KB3O5 (potassium triborate) (space group P21/c, #14) by vdW-DF3-opt2 => formation energy -2.5 eV atom⁻¹ [expt.: K2B6O10 (phase not stated): formation enthalpy -1107.4 kcal/mol (polycrystal, 298 K, solution calorimetry)]
Zr1.5Ti0.5S (space group Pnnm, #58), chemically disordered alloy by r2SCAN => formation energy -1.2 eV atom⁻¹
Ga3AlNSb3 (space group Cm, #8) by vdW-DF-cx (remark: doubtful: it includes the strain energy of another functional's geometry) => formation energy -0.1 eV atom⁻¹
RaZnAm2S5 (space group I4/mcm, #140) by r2SCAN => formation energy -1.8 eV atom⁻¹
Pb2BiSbSe5 (space group Cm, #8) by r2SCAN => formation energy -0.5 eV atom⁻¹
Ca3Hf2S7 (space group I4/mmm, #139) by PET-OMat-S (machine-learned potential) => formation energy -1.6 eV atom⁻¹
MnCoFe6Pd2Ni2 (space group Pm, #6), m/n superlattice, m = 1, n = 1 by PBEsol (remark: doubtful) => formation energy 0.0 eV atom⁻¹
MgNb4VO12 (space group P1, #1) by r2SCAN+U => formation energy -2.9 eV atom⁻¹